Simulation summary

Within PBE0, CaMn2O4 [Pbcm] is found to have a conventional cell volume of 306.0 Å³ and a number of atoms in the cell of 28.
InS [R3m] was studied in r²SCAN, where its unit cell volume (hexagonal axes) equals 329.8 Å³ and its number of atoms in the cell equals 12.
BaSrHfZrO6 [F-43m] was studied in MACE-MPA-0 (machine-learned potential), where its cell volume equals 592.6 Å³ and its number of formula units Z equals 4.
B2 NiAl [Pm-3m] was studied in OFR2, where its cell volume (Z = 1) equals 23.36 Å³.
Ti3Sb [Cmcm] was studied in r²SCAN, where its cell volume V equals 283.7 Å³, its number of atoms in the cell equals 16 and its volume per atom equals 17.73 Å³.
Within GGA-PBEsol, PdTe5 [C2/m] (remark: doubtful: it relaxed to a cell whose proportions differ from the given one's by over 8%) is found to have a unit cell volume (12 atoms) of 329.2 Å³.
CdCo3O4 [Pm] was studied in CHGNet 0.3.0 (machine-learned potential) (remark: not the ground state), where its unit cell volume (8 atoms) equals 106.9 Å³.
Within PET-OMat-S (machine-learned potential), MgVHg6 [P-6m2] (remark: doubtful: it relaxed to a cell whose proportions differ from the given one's by over 8%) is found to have a unit-cell volume of 177.1 Å³ and a number of atoms in the cell of 8.
BaHgO2 [R-3m] was studied in SevenNet-l3i5 (machine-learned potential), where its unit cell volume (hexagonal axes) equals 302.5 Å³, its number of formula units Z equals 3 and its volume per atom equals 25.21 Å³.
Within GGA-PBE, Ga2Al2NP3 [Pm] is found to have a cell volume (Z = 1) of 146.7 Å³.
Within r2SCAN0, YZnAsO [R-3m] is found to have a conventional cell volume (hexagonal axes, 24 atoms) of 414.3 Å³.
Within PET-MAD-S 1.6 (machine-learned potential), La2Ir4GePb3 [P-4m2] is found to have a volume of the conventional unit cell (Z = 1) of 221.7 Å³.
Within r²SCAN, La2Sb [Pnma] is found to have a unit-cell volume of 388.9 Å³ and a number of formula units Z of 4.
Within GGA-PBEsol, InGaZnO4 [R3m] is found to have a conventional cell volume (hexagonal axes, 21 atoms) of 245.9 Å³.
TaPd2 [I4/mmm] was studied in r²SCAN, where its unit cell volume (6 atoms) equals 94.72 Å³.
Within r²SCAN, Gd2S3-type Y2O3 [Pnma] is found to have a unit-cell volume (Z = 4) of 256.2 Å³ and a volume per atom of 12.81 Å³.
Within HSEsol, Ba3SnS [Pnma] is found to have a cell volume of 810.4 Å³ and a number of formula units Z of 4.
K2PdF4 [C2/m] was studied in GGA-PBEsol, where its volume of the conventional unit cell (Z = 2) equals 241.4 Å³.
ordered Rb1.5Na0.5Te [Ibam] was studied in r2SCAN+rVV10, where its conventional cell volume (24 atoms) equals 1013 Å³ and its volume per atom equals 42.19 Å³.
HfSi7C8 [P3m1] was studied in GGA-PBEsol, where its cell volume V (Z = 1) equals 176.3 Å³.
NaBa3PaO6 [R-3c] was studied in r²SCAN, where its volume of the conventional unit cell (hexagonal axes, Z = 6) equals 1206 Å³.
Within r²SCAN, Ag3BiTe4 [C2/m] is found to have a unit cell volume (16 atoms) of 446.3 Å³ and a volume per atom of 27.89 Å³.
Within GGA-PBEsol, cubic GaAs is found to have a unit cell volume of 181.8 Å³, a number of atoms in the cell of 8 and a volume per atom of 22.72 Å³.
Within r²SCAN, AgMg5 [P-62m] is found to have a cell volume of 123.6 Å³ and a number of formula units Z of 1.
Within PET-OMat-S (machine-learned potential), SrNdCoO4 [I4mm] is found to have a unit cell volume (Z = 2) of 177.4 Å³.
Within r²SCAN, AgIrAsO6 [P-31c] is found to have a volume of the conventional unit cell of 211.9 Å³ and a number of formula units Z of 2.
Mo4Se3Te5 [P3m1] was studied in rev-vdW-DF2, where its unit cell volume equals 280.8 Å³ and its number of formula units Z equals 1.
AuNi4In [Cmmm] was studied in HSEsol (remark: doubtful: it relaxed to a cell whose proportions differ from the given one's by over 8%), where its volume of the conventional unit cell (Z = 2) equals 151.4 Å³.
Pb2HgSSe2 [P3m1] was studied in DFT-LDA, where its volume of the conventional unit cell (6 atoms) equals 194.8 Å³.
Within BEEF-vdW, ScCu2Zn [P4/mmm] is found to have a unit-cell volume (Z = 1) of 62.00 Å³.
Within OFR2, Pb2H2O2ClBr [P3m1] is found to have a unit cell volume (Z = 1) of 151.5 Å³.
Within r²SCAN, ordered Zn0.5Hg0.5S0.75Te0.25 [Pmmm] is found to have a unit cell volume (8 atoms) of 167.0 Å³.